Computed values

Formula, Space group, Functional, Result
InGaAl2O6, C2/c, SevenNet-l3i5+D3(BJ) (machine-learned potential), volume of the unit cell (40 atoms) 472.0 Å³; volume per atom 11.80 Å³
LaAl4, I4/mmm, r2SCAN+rVV10, volume of the unit cell 210.8 Å³; number of atoms in the cell 10; volume per atom 21.08 Å³
Fe4OF7, Pc, PBE+U, volume of the unit cell (24 atoms) 298.1 Å³
manganese sulfate, Cmcm, DFT (PBE), volume of the unit cell 301.5 Å³; number of atoms in the cell 24